First-principles data

At the r²SCAN+D3(BJ) level, Ba5Ca3Cd2 in P1 shows a unit-cell volume (10 atoms) of 453.5 Å³.
At the r2SCAN level, CaC2-type BaO2 shows a cell volume V of 99.51 Å³ and a number of atoms in the cell of 6.
At the PBEsol level, alpha-NaN3 shows a unit-cell volume (8 atoms) of 116.0 Å³.
At the r2SCAN level, La2Ru2Zn in Immm shows a conventional cell volume (10 atoms) of 214.1 Å³.
According to PBE+D3, wurtzite CdTe in P6_3mc has a volume of the unit cell of 139.9 Å³ and a number of formula units Z of 2.
At the r2SCAN level, NbSiAs in P4/nmm shows a volume of the unit cell of 97.05 Å³ and a number of formula units Z of 2.
At the revTPSS level, InScB2S6 in R-3 shows a unit cell volume (hexagonal axes) of 583.4 Å³ and a number of formula units Z of 3.
At the r2SCAN level, SrMnZrN3 in P2_1/m (remark: doubtful) shows a conventional cell volume (Z = 2) of 179.1 Å³ and a volume per atom of 14.92 Å³.
According to LDA, PdSn2 in Fm-3m has a volume of the conventional unit cell (12 atoms) of 266.2 Å³.
According to r2SCAN, TiV2O7 in Pa-3 has a unit cell volume (40 atoms) of 628.4 Å³.
At the SevenNet-l3i5 (machine-learned potential) level, Sb4PO4Cl in C2/m shows a volume of the conventional unit cell of 356.7 Å³ and a number of atoms in the cell of 20.
At the r2SCAN level, TiSi2O6 in C2 shows a unit cell volume of 258.1 Å³ and a number of formula units Z of 2.
At the PBEsol level, AgZn in R-3m shows a cell volume (hexagonal axes, Z = 3) of 92.30 Å³.
At the PBE0 level, hambergite (Be2(BO3)(OH)) shows a unit cell volume of 529.3 Å³, a number of atoms in the cell of 64 and a volume per atom of 8.270 Å³.
At the r2SCAN level, AuZn5 in F-43m shows a unit cell volume (Z = 4) of 352.7 Å³.
According to PBEsol, ScHfIr2 in P4/mmm has a unit cell volume (Z = 1) of 66.77 Å³.
According to r²SCAN+rVV10, LaYNi2Te5 in P1 has a cell volume V (72 atoms) of 2161 Å³.
According to r2SCAN, CaO2 in Cmcm has a unit cell volume of 168.8 Å³ and a number of atoms in the cell of 12.
According to PET-MAD-S 1.6 (machine-learned potential), rock-salt MgO has a unit cell volume (8 atoms) of 74.23 Å³.
At the PBEsol level, Hf2ZrNbO8 in I-42m shows a unit-cell volume (24 atoms) of 259.3 Å³ and a volume per atom of 10.80 Å³.
At the PET-MAD-S 1.6 (machine-learned potential) level, AlGa3P4 in P-43m shows a unit cell volume of 162.5 Å³, a number of formula units Z of 1 and a volume per atom of 20.31 Å³.
At the r2SCAN level, Ba5Sb2O2 in C2/m shows a conventional cell volume (18 atoms) of 616.5 Å³.
According to r2SCAN, Li2InSb in Fm-3m has a cell volume (Z = 4) of 336.3 Å³.
According to rSCAN, Sr2HfNbO6 in P4/mmm has a volume of the unit cell of 136.2 Å³ and a number of atoms in the cell of 10.
According to HSE06, Y3InO6 in R-3 has a cell volume V (hexagonal axes) of 863.4 Å³ and a number of atoms in the cell of 60.
According to HSE06, MgHg2Zn3Te6 in P3m1 has a cell volume of 382.4 Å³ and a number of formula units Z of 1.
At the BLYP level, MgTe in Pmmn shows a cell volume V (12 atoms) of 468.4 Å³.
At the PBEsol level, RbLi2Bi in Pmmn shows a conventional cell volume (8 atoms) of 242.3 Å³.
According to r2SCAN, Cu2GeSe2S in Imm2 has a unit cell volume (12 atoms) of 245.4 Å³ and a volume per atom of 20.45 Å³.
At the r2SCAN level, VCu7Ru in Imm2 shows a volume of the unit cell (18 atoms) of 217.1 Å³.
At the SevenNet-0 (machine-learned potential) level, Nb2B in P-3m1 shows a unit cell volume of 44.98 Å³, a number of formula units Z of 1 and a volume per atom of 14.99 Å³.
At the PBEsol level, Mg2CuAlTe4 in I-42m shows a unit cell volume of 480.2 Å³ and a number of atoms in the cell of 16.